{"formula": "monoclinic Ta₂Te₃", "sg": "C2/m", "xc": "r2SCAN+rVV10", "net magnetic moment [μB per formula unit]": 0.00}
{"formula": "Ca2MnGaS5", "sg": "Cmc21", "xc": "r²SCAN", "net magnetic moment [μB/formula unit]": 0.00}
{"formula": "tetragonal Sr₃P₂ (strontium phosphide)", "sg": "I4̄2d", "xc": "r2SCAN+rVV10", "total spin moment per formula unit [μB]": 0.00}
{"formula": "ZrV2SeS5", "sg": "Cm", "xc": "OFR2", "remark": "another spin order may be lower", "total spin moment [μB/formula unit]": 2.05}